B2 RhZn (110), thickness t = 14.7 Å | PBEsol+DMFT | electronic heat capacity coefficient γ 3.492 mJ/(mol K²)
YCu2Au4 [#139] | DFT-r2SCAN | energy above hull 52 meV/atom | cohesive energy 4.06 eV/atom | states at Fermi level 0.46 per eV per atom | unenhanced Sommerfeld coefficient 7.56 mJ/(mol K²) | density 13.55 g/cm³ | formation energy with spin-orbit coupling -0.419 eV/atom
weberite-type Ca2Sb2O7 | DFT-r2SCAN | isochoric heat capacity (50 K) 29 J/(mol K) | isochoric heat capacity (100 K) 85 J/(mol K) | isochoric heat capacity (200 K) 165 J/(mol K) | isochoric heat capacity (298 K) 208 J/(mol K) | isochoric heat capacity (600 K) 253 J/(mol K) | isochoric heat capacity (1000 K) 266 J/(mol K)
NaLaCoWO6 [#4] | r²SCAN+U | vibrational entropy (50 K) 16 J/(mol K) | vibrational entropy (100 K) 60 J/(mol K) | vibrational entropy (200 K) 151 J/(mol K) | vibrational entropy (298 K) 224 J/(mol K) | vibrational entropy (600 K) 377 J/(mol K) | vibrational entropy (1000 K) 499 J/(mol K)
SrLa2Rh [#194] | DFT-r2SCAN | energy above hull 24 meV/atom | cohesive energy 4.21 eV/atom | states at Fermi level 0.76 per eV per atom | unenhanced Sommerfeld coefficient 7.20 mJ/(mol K²) | density 4.93 g/cm³
LaAu4Al8Si [#139] | DFT-r2SCAN | energy above hull 0.0 meV/atom | cohesive energy 4.24 eV/atom | states at Fermi level 0.25 per eV per atom | unenhanced Sommerfeld coefficient 8.3 mJ/(mol K²) | density 7.42 g/cm³ | formation energy with spin-orbit coupling -0.631 eV/atom
TiMoCu (100) [#129], thickness t = 4.7 Å | PBEsol+DMFT | electronic heat capacity coefficient γ 9.894 mJ/(mol K²)
T2-phase Ta5GeB2 | DFT-r2SCAN | isochoric heat capacity (50 K) 35.2 J/(mol K) | isochoric heat capacity (100 K) 95.2 J/(mol K) | isochoric heat capacity (200 K) 148.8 J/(mol K) | isochoric heat capacity (298 K) 171.2 J/(mol K) | isochoric heat capacity (600 K) 191.2 J/(mol K) | isochoric heat capacity (1000 K) 196.8 J/(mol K)
SrMg4Pd [#51] | r²SCAN, harmonic | ratio of the lowest phonon gap's upper edge to its lower (1 if there is no gap) by r2SCAN 1.1 | zero-point energy by r2SCAN 29.1 meV per atom | vibrational entropy at 298 K by r2SCAN 211.2 J/(mol K)
MoCo4Pt [#216], under biaxial strain of +3% in the (001) plane, other dimensions fixed | PBEsol+DMFT | electronic heat capacity coefficient γ 59.574 mJ/(mol K²)
Sr3RhN3 [#176] | DFT-r2SCAN | energy above hull 59 meV/atom | cohesive energy 4.21 eV/atom | states at Fermi level 0.45 per eV per atom | unenhanced Sommerfeld coefficient 7.49 mJ/(mol K²) | density 5.01 g/cm³
TiGe [#65] | PBEsol+DMFT | electronic heat capacity coefficient γ 2.890 mJ/(mol K²)